Simulation summary

VBiPbO5 (C2/m, No. 12) / r2SCAN / cell volume V (Z = 4) 487.4 Å³